Calculated properties

r2SCAN gives Zr3Te (space group I-4) (at 300 K) a cubic anharmonicity of the forces at classical thermal amplitudes as a percentage of the harmonic term of 15, a four-phonon scattering as a percentage of all scattering of heat-carrying phonons of 3 and a coherence contribution to lattice thermal conductivity in percent of 5.
r²SCAN+rVV10 gives orthorhombic Ga₄BiAs₃ (space group Amm2) (temp. 600 K) a cubic anharmonicity of the forces at classical thermal amplitudes as a percentage of the harmonic term of 24, a four-phonon scattering as a percentage of all scattering of heat-carrying phonons of 22 and a coherence contribution to lattice thermal conductivity in percent of 2.